Simulation summary

Task: estimate the PET-OMAD-S (machine-learned potential) result for MgCd2Te3 (P3m1).
Answer: cell volume (6 atoms) 203.6 Å³